Computed values

SrMgZnAl2 (I-4m2) was studied in MACE-MPA-0 (machine-learned potential), where its second-order elastic constant C44 equals 33.14 GPa, its Poisson's ratio (Hill) equals 0.251, its polycrystalline longitudinal elastic wave velocity v_l equals 4.692 km s⁻¹, its speed of sound (shear waves, polycrystal) equals 2.706 km s⁻¹ and its Debye temperature from elastic wave velocities equals 312.8 K.